Computed values

| Crystal | Method | Work of interfacial separation per unit area [J/m²] | W_ad (capped at 2γ_metal) [J/m²] | Wetting angle [°] | Interfacial separation [angstrom] |
|---|---|---|---|---|---|
| Ta (110) in contact with HfN (110) | r²SCAN+rVV10 | 3.90 | 3.90 | 68.7 | 2.16 |